Simulation summary

Task: estimate the LAK result for GdScS$_3$ (No. 62).
Answer: cell volume 444.8 Å³ and number of formula units Z 4

Task: estimate the r2SCAN result for Co$_8$NiPd (No. 83).
Answer: cell volume (10 atoms) 114.5 Å³ and volume per atom 11.45 Å³

Q: What does r2SCAN give for Al₈Fe₄Tm (I4/mmm)?
A: The cell volume (26 atoms) is 374.4 Å³ and the volume per atom is 14.40 Å³.

Q: What does r2SCAN give for BiO$_2$ (No. 216)?
A: The cell volume (96 atoms) is 1380 Å³.

Task: estimate the r2SCAN result for Be2Zn2STe3 (R3m).
Answer: cell volume (hexagonal axes, 24 atoms) 558.6 Å³

Task: estimate the PBE result for AlBN$_2$ (No. 115).
Answer: cell volume (Z = 1) 32.82 Å³

Q: What does PBEsol give for Cd$_2$TeSO$_8$ (No. 115)?
A: The cell volume (12 atoms) is 326.0 Å³.

Task: estimate the PBE result for ZrW3C4 (P63/mmc).
Answer: cell volume 176.0 Å³ and number of formula units Z 2

Task: estimate the PBE result for InP.
Answer: cell volume (8 atoms) 211.1 Å³

Task: estimate the PBE result for HfTaSi (Pnma).
Answer: cell volume 212.2 Å³ and number of atoms in the cell 12

Q: What does r2SCAN give for B11 TiAg?
A: The cell volume is 68.80 Å³ and the number of formula units Z is 2.

Q: What does PBEsol give for rock-salt SnAs?
A: The cell volume (Z = 4) is 186.7 Å³.